Task: estimate the HSE06 result for ordered Lu4FeIn0.5Ga2.5 (No. 139).
Answer: density of states within about 0.4 eV of the Fermi energy 0.289 states/eV per atom

Task: estimate the r2SCAN result for VGaO3 (No. 148) (remark: without LO-TO splitting).
Answer: highest phonon wavenumber at q = 0 (without LO–TO splitting) 697 cm^-1

Q: What does r2SCAN+rVV10 give for SrYAuTe2S (Cmcm)?
A: The volume per atom is 27 Å^3/atom.

Task: estimate the r2SCAN+rVV10 result for PdPtAuTe4 (No. 74).
Answer: wavelength of the reflectance dip 570 nm and reflectivity at the dip 46 %

Q: What does r2SCAN give for the (101) surface of BaPdIn2Sn (I4mm) (ending in In over Pd and, on the other side, ending in Ba over In)?
A: The mean specific surface energy is 0.74 J/m2 and the mean tensile surface stress τ (in-plane average) is 0.6 N/m.

Q: What does r2SCAN give for Nd2Pd2Ag (No. 127) (remark: 4f moments left out)?
A: The magnetic moment is 0.0 μ_B/atom.

Task: estimate the r2SCAN+rVV10 result for tetragonal SmSF (001) covered by orthorhombic P (010).
Answer: separation work 0.31 J/m2, shortest interatomic distance across the interface 3.41 Å and interface dipole -0.21 eV

Q: What does r2SCAN+rVV10 with HSE06 band edges give for trigonal SnSe2 (0001) with a tetragonal BiOBr (001) overlayer?
A: The valence band offset (film relative to the substrate) is -1.35 eV and the conduction band offset (film relative to the substrate) is 0.178 eV.

Task: estimate the r2SCAN with HSE06 band edges result for V_Mg in Mg2Ge3O8 (No. 12) (at the allowed chemical potentials that minimize its formation energy).
Answer: formation energy (charge -1, Fermi level at VBM) 5.85 eV and formation energy (charge -2, Fermi level at VBM) 8.28 eV

Task: estimate the r2SCAN result for InNb3O9 (No. 4).
Answer: heat of formation -2.7 eV per atom

Task: estimate the r2SCAN result for RhPdSi (No. 216).
Answer: volume per atom 15 Å^3/atom

Q: What does r2SCAN with spin–orbit coupling give for free carriers (electrons) in GaOF (No. 92)?
A: The Seebeck coefficient (1e+18 cm⁻³ doping, 900 K) is -510 μV K⁻¹, the Seebeck coefficient (1e+19 cm⁻³ doping, 900 K) is -314 μV K⁻¹ and the Seebeck coefficient (1e+20 cm⁻³ doping, 900 K) is -136 μV K⁻¹.